Task: estimate the PBE+D3(BJ) result for a sheet of β-MgCl2 (P-3m1) (4 layers).
Answer: cleavage energy E<sub>cl</sub> 0.21 J m⁻²

Q: What does r2SCAN+U give for the iron molybdenum fluoride FeMoF<sub>6</sub> (P2/c, monoclinic)?
A: The ΔH<sub>f</sub> is -2.71 eV atom⁻¹.

Q: What does PBEsol give for the beryllium mercury telluride BeHg<sub>3</sub>Te<sub>4</sub> (P-43m, cubic)?
A: The polycrystalline transverse sound velocity is 1.529 km/s and the Θ<sub>D</sub> (elastic) is 162.6 K.

Q: What does PBEsol give for an ultrathin sheet of lead bismuth telluride PbBi<sub>2</sub>Te<sub>4</sub>?
A: The CBM depth below vacuum is 4.42 eV.

Task: estimate the HSE06 result for ScAc3O6 (R3).
Answer: computed band-gap energy 4.80 eV

Q: What does r2SCAN give for β-WB (Cmcm)?
A: The shear elastic modulus is 209 GPa and the Young modulus is 525 GPa.
Measurements on it find a Young's modulus of 608 GPa (β, orthorhombic Bf CrB-type).

Task: estimate the r2SCAN+rVV10 result for Hg3Sb2Se6 (I-43m).
Answer: ΔH<sub>f</sub> -0.24 eV atom⁻¹

Task: estimate the r2SCAN+rVV10, by a search for non-collinear orders result for MgMn4Se5 (I-4).
Answer: total magnetization from a noncollinear calculation 0.00 μB per formula unit